β-platinum dioxide, temperature: 600, doping: 21 / scattering in proportion to the density of states in r2SCAN with spin-orbit coupling / Seebeck coefficient α with DOS-proportional scattering at an n-type doping level of 10²¹ cm⁻³ and 600 K -219 uV/K / p-type Seebeck coefficient S (p = 10²¹ cm⁻³, T = 600 K, τ⁻¹ ∝ DOS) 168 uV/K